Calculated properties

molybdic anhydride-II, Li interstitial defect / DD-RSH-CAM (remark: further charges may be stable) / donor level (+/0) above E_v 3.64 eV / donor ionization energy (+/0) 1.03 eV